{"compound": "Li₃B₅O₈(OH)₂", "space_group": "P4₁2₁2", "method": "r2SCAN meta-GGA", "energy above hull [meV/atom]": 0.0, "cohesive energy [eV/atom]": 5.80, "density [g/cm³]": 2.33}
{"compound": "GdBiO₃", "space_group": "Cm", "method": "r2SCAN meta-GGA", "energy above hull [meV/atom]": 72, "cohesive energy [eV/atom]": 5.43, "density [g/cm³]": 7.96, "formation energy with spin-orbit coupling [eV/atom]": -2.385}
{"compound": "K₂Ag₄Se₃", "space_group": "C2/m", "method": "r2SCAN meta-GGA", "energy above hull [meV/atom]": 0.0, "cohesive energy [eV/atom]": 2.94, "density [g/cm³]": 5.49}
{"compound": "KLi₂Pu₂O₇", "space_group": "C2/m", "method": "r2SCAN meta-GGA", "energy above hull [meV/atom]": 91, "cohesive energy [eV/atom]": 5.12, "density [g/cm³]": 6.72}
{"compound": "K₃NdSm₂O₆", "space_group": "C2/m", "method": "r2SCAN meta-GGA", "remark": "4f levels left out", "energy above hull [meV/atom]": 1, "density [g/cm³]": 5.27}
{"compound": "FrUTe₂", "space_group": "P6₃/mmc", "method": "r²SCAN+rVV10", "energy above hull [meV/atom]": 0.0, "density [g/cm³]": 7.02, "formation energy with spin-orbit coupling [eV/atom]": -1.180}
{"compound": "orthorhombic LaTiO₃", "space_group": "Pnma", "method": "r²SCAN+U", "energy above hull [meV/atom]": 0.0, "density [g/cm³]": 6.18}
{"compound": "Rb2Co3F8", "space_group": "C2/m", "method": "r²SCAN+U", "energy above hull [meV/atom]": 59, "density [g/cm³]": 3.88}
{"compound": "Zn3Fe2(SeO3)6", "space_group": "P21/c", "method": "r²SCAN+U", "energy above hull [meV/atom]": 0.0, "density [g/cm³]": 4.44, "measured": "Zn3Fe2(SeO3)6 (monoclinic): density 4.46 g/cm³ (calculated from X-ray cell)"}
{"compound": "CaIrF₆", "space_group": "Fm3̄m", "method": "r2SCAN meta-GGA", "energy above hull [meV/atom]": 14, "cohesive energy [eV/atom]": 4.44, "density [g/cm³]": 3.94, "formation energy with spin-orbit coupling [eV/atom]": -2.659, "cohesive energy with spin-orbit coupling [eV/atom]": 4.38}
{"compound": "CdGa₂Se₂S₂", "space_group": "C2", "method": "r²SCAN+rVV10", "energy above hull [meV/atom]": 3, "cohesive energy [eV/atom]": 3.49, "density [g/cm³]": 4.70}
{"compound": "ScAlWO6", "space_group": "P-31c", "method": "r2SCAN meta-GGA", "energy above hull [meV/atom]": 44, "cohesive energy [eV/atom]": 6.62, "density [g/cm³]": 6.05, "formation energy with spin-orbit coupling [eV/atom]": -2.991}
{"compound": "Sr3YbRhO6", "space_group": "R-3c", "method": "r2SCAN meta-GGA", "energy above hull [meV/atom]": 0.0, "cohesive energy [eV/atom]": 5.46, "density [g/cm³]": 6.82}
{"compound": "UI₂Br₂", "space_group": "C2/c", "method": "r²SCAN+rVV10", "energy above hull [meV/atom]": 30, "cohesive energy [eV/atom]": 3.68, "density [g/cm³]": 5.36, "formation energy with spin-orbit coupling [eV/atom]": -1.299, "measured": "UI2Br2 (phase not stated): formation enthalpy -660.4 kJ/mol (single crystal, 298 K)"}
{"compound": "CaMgB6O8(OH)6·3H2O", "space_group": "P2/c", "method": "r2SCAN meta-GGA", "energy above hull [meV/atom]": 0.0, "cohesive energy [eV/atom]": 5.13, "density [g/cm³]": 2.19, "measured": "density 2.17 g/cm³ (hydroboracite)"}
{"compound": "Rb₂Te₂", "space_group": "Pbam", "method": "r²SCAN+rVV10", "energy above hull [meV/atom]": 0.0, "cohesive energy [eV/atom]": 2.70, "density [g/cm³]": 4.58, "formation energy with spin-orbit coupling [eV/atom]": -1.029}
{"compound": "Cu2MgSnSe4", "space_group": "I-4", "method": "r2SCAN meta-GGA", "energy above hull [meV/atom]": 21, "cohesive energy [eV/atom]": 3.47, "density [g/cm³]": 5.07, "formation energy with spin-orbit coupling [eV/atom]": -0.612, "measured": "Cu2MgSnSe4 (tetragonal, I-42m): density 5.188 g/cm³ (directly measured density)"}
{"compound": "CsInNbCl₆", "space_group": "C2/c", "method": "r²SCAN+rVV10", "energy above hull [meV/atom]": 119, "cohesive energy [eV/atom]": 3.64, "density [g/cm³]": 3.21}
{"compound": "C₆H₆N₄O₃Pb", "space_group": "P1̄", "method": "r²SCAN+rVV10", "energy above hull [meV/atom]": 235, "cohesive energy [eV/atom]": 4.87, "density [g/cm³]": 3.16, "formation energy with spin-orbit coupling [eV/atom]": -0.294}
{"compound": "Ba6SbAs2P", "space_group": "P21/c", "method": "r²SCAN+rVV10", "energy above hull [meV/atom]": 97, "cohesive energy [eV/atom]": 3.80, "density [g/cm³]": 4.42, "formation energy with spin-orbit coupling [eV/atom]": -1.222}
{"compound": "SrLaAgTe₃", "space_group": "Cmcm", "method": "r²SCAN+rVV10", "energy above hull [meV/atom]": 15, "cohesive energy [eV/atom]": 4.30, "density [g/cm³]": 6.08, "formation energy with spin-orbit coupling [eV/atom]": -1.479}
{"compound": "AcSF", "space_group": "P4/nmm", "method": "r2SCAN meta-GGA", "energy above hull [meV/atom]": 0.0, "cohesive energy [eV/atom]": 5.97, "density [g/cm³]": 7.31, "formation energy with spin-orbit coupling [eV/atom]": -3.505}
{"compound": "RaZnCm2S5", "space_group": "I4/mcm", "method": "r2SCAN meta-GGA", "energy above hull [meV/atom]": 24, "cohesive energy [eV/atom]": 4.81, "density [g/cm³]": 7.44, "net moment [μB per formula unit]": 0.00, "formation energy with spin-orbit coupling [eV/atom]": -1.985}
{"compound": "Tl₂Cu₃PdF₁₂", "space_group": "C2", "method": "r2SCAN meta-GGA", "energy above hull [meV/atom]": 22, "cohesive energy [eV/atom]": 3.50, "density [g/cm³]": 5.51, "formation energy with spin-orbit coupling [eV/atom]": -1.787}